r2SCAN meta-GGA predicts that Sc₂HfNbN₄ in P2/m has a 3d-projected electron count per Sc site in the occupied bands of 1.5, a barycentre of the filled part of the Sc 3d band referenced to the Fermi energy of -4.25 eV, a 5d-projected electron count per Hf site in the occupied bands of 2.2, a barycentre of the filled part of the Hf 5d band referenced to the Fermi energy of -4.86 eV, a 4d-projected electron count per Nb site in the occupied bands of 3.4 and a barycentre of the filled part of the Nb 4d band referenced to the Fermi energy of -4.01 eV.